Calculated properties

With r²SCAN+rVV10, we obtain for the In2Se3-oct/PtTeS vdW heterojunction an Eb of 14.9 meV/Å², a d_interlayer of 3.23 Å and an interfacial dipole of -0.145 eV.